Task: estimate the GGA-PBEsol result for Cu2CdSnSe3Te [Cm].
Answer: conventional cell volume 404.6 Å³, number of atoms in the cell 16 and volume per atom 25.29 Å³

Q: What does r²SCAN give for Sn$_2$ZrSiGe$_4$ [Pm, no. 6]?
A: The conventional cell volume (Z = 1) is 217.6 Å³.

Q: What does r²SCAN give for NaAuCo$_2$O$_4$ (sodium gold cobalt oxide) [C2/m, no. 12]?
A: The conventional cell volume is 349.6 Å³, the number of formula units Z is 4 and the volume per atom is 10.92 Å³.

Q: What does r²SCAN give for ZnGaAlS4 [I-4]?
A: The conventional cell volume is 292.3 Å³ and the number of atoms in the cell is 14.

Task: estimate the PET-OMat-S (machine-learned potential) result for Co3NiIn12 [Amm2].
Answer: conventional cell volume 681.8 Å³, number of atoms in the cell 32 and volume per atom 21.31 Å³

Q: What does r²SCAN give for Sr2BN2Cl [Pnma]?
A: The conventional cell volume is 478.8 Å³ and the number of formula units Z is 4.

Q: What does GGA-PBEsol give for the Sr-Zn compound Sr$_2$Zn [I4/mcm, no. 140]?
A: The conventional cell volume (Z = 4) is 438.6 Å³.

Task: estimate the GGA-PBE result for the Ag-Al compound AgAl [P-3m1, no. 164].
Answer: conventional cell volume 67.85 Å³ and number of formula units Z 2